Computed values

* CuCr5Se8 (space group F-43m), +1.2% biaxial strain in the (001) plane: MACE-MPA-0 (machine-learned potential) energy relative to the unstrained structure 1.411 meV/atom, average of the two in-plane principal stresses (tension taken as positive) 0.887 GPa
* Mn3Ga2Cr12Se24 (space group I-4m2): hybrid DFT (HSE06) theoretical band gap Eg 0.98 eV
* Y4Zr3O12 (space group P-1), at 300 K: DFT (r2SCAN) frequency at which the normalised accumulated lattice thermal conductivity for 100 nm crystallites reaches 50% 85 cm-1, frequency at which the normalised accumulated lattice thermal conductivity for 100 nm crystallites reaches 90% 227 cm-1
* strontium platinum tin silicide Sr2Pt4SnSi3 (space group P-4m2, No. 115): DFT (r2SCAN) mean net atomic charge of Sr from Bader analysis 1.42 e, mean net atomic charge of Pt from Bader analysis -1.36 e, mean net atomic charge of Sn from Bader analysis 0.64 e, mean net atomic charge of Si from Bader analysis 0.66 e
* thallium scandium niobium chloride Tl2ScNb6Cl18 (space group R-3, No. 148): DFT (r2SCAN) formation energy from the elements -1.62 eV atom⁻¹
* BaLa2O4 (space group Cmcm): DFT (r2SCAN) bulk elastic modulus 99 GPa
* HfCoRh2 (space group P4/mmm): DFT (r2SCAN) average Bader volume of Hf 11.9 Å3, average Bader volume of Co 12.1 Å3, average Bader volume of Rh 17.4 Å3
* CsH6NaSi (space group P312, No. 149): r2SCAN shifted to the HSE06 gap refractive index extrapolated to infinite wavelength 1.65, clamped-ion dielectric permittivity ε(∞) 2.73, optical constant n at 589 nm 1.69, zero-frequency electronic birefringence Δn(0) 0.020, refractive-index anisotropy at 589 nm 0.023, Abbe no. 23
* ordered LaSn2.5Ge0.5 (space group I4mm, No. 107): DFT (r2SCAN) density of states at the Fermi level 0.41 per eV per atom
* LuO2SY (space group P3m1, No. 156), temperature: 300: Boltzmann equation in PET-MAD, on a structure that the potential relaxed and DFT didn't off-diagonal fraction κOD/κL at 300 K (phonon Boltzmann transport, MLFF) 0.73 %, proportion of heat-carrying phonon scattering due to 4-phonon interactions at 300 K (Peierls-Boltzmann equation, machine-learning force field) 4.3 %, Λ at κ_cum/κL = 0.5 (MLP-based phonon BTE, 300 K) 49.8 nm, lattice contribution to the a-axis thermal conductivity at 300 K (MLFF + BTE) 13.79 W/m-K, phononic thermal conductivity κph parallel to the crystallographic b axis at 300 K from the BTE with a machine learning potential (MLP) 13.79 W/m-K, MLIP-based BTE lattice thermal conductivity along c at 300 K 9.15 W/m-K
* Pm-3m KTaO3(100) on Fm-3m CaS(100): r2SCAN+rVV10 with HSE06 band edges Ev(KTaO3) - Ev(CaS) -2.07 eV, Ec(KTaO3) - Ec(CaS) -2.04 eV
* CdS(10-10) [P63mc] on top of Ba2ZnN2(001) [I4/mmm], coincidence cell 2: r2SCAN+rVV10 work of separation W_sep 1.06 J m⁻², minimum interfacial distance 2.10 angstrom, interface dipole 2.64 eV
* thulium manganese gallium silicide Tm3Mn3Ga2Si (space group P-62m, No. 189): DFT (r2SCAN) (remark: metallic, and in good metals electrons carry most of the heat) Pugh's ratio B/G 1.35, speed of sound (longitudinal) 4.45 km s⁻¹, transverse wave speed cT 2.72 km s⁻¹, average speed of sound 3.00 km s⁻¹, Debye characteristic temperature 334 K, minimum lattice contribution to the thermal conductivity 0.77 W/m-K
* Ca-Ni-Pd-Ga compound CaNiPdGa2 (space group I-4m2, No. 119): DFT (r2SCAN) reflectance at 450 nm 54 %, reflectance at 550 nm 62 %, reflectance at 633 nm 63 %, reflectance at 650 nm 64 %
* BiCZr2 (space group P63/mmc, No. 194): DFT (r2SCAN) NN Zr–C separation 2.34 angstrom, NN Zr–Bi separation 3.13 angstrom
* SrNiC2 (space group Amm2): DFT (r2SCAN) single-crystal elastic constant C44 113 GPa, single-crystal elastic constant C55 54.8 GPa, single-crystal elastic constant C66 52.0 GPa